crystal & symmetry & case & theory & max. principal κ$_L$ (300 K, BTE, r2SCAN) [W/(m·K)] & isotropic average of the lattice thermal conductivity tensor at room temperature without isotopic disorder (phonon Boltzmann equation, r2SCAN meta-GGA) [W/(m·K)] & r2SCAN BTE 4ph share of heat-carrying phonon scattering at room temperature [%] & phonon MFP at 50% of cumulative κ$_L$ at room temperature from the Boltzmann transport equation with r2SCAN [nm] & lattice thermal conductivity κ$_a$ at room temperature from r2SCAN BTE calculations [W/(m·K)] & κ$_{lat}$,b (300 K, BTE, r2SCAN) [W/(m·K)] \\
\hline
rhombohedral ScSiTe$_3$ & R$\bar{3}$ & temperature: 300 & r2SCAN+rVV10 & 6.51 & 4.83 & 5.6 & 62.5 & 6.51 & 6.51 \\
monoclinic Na$_6$Cd$_9$TiSn$_2$O$_{18}$ & C2 & temperature: 300 & DFT-r2SCAN & 2.14 & 1.84 & 14.9 & 12.3 & 2.13 & 2.01 \\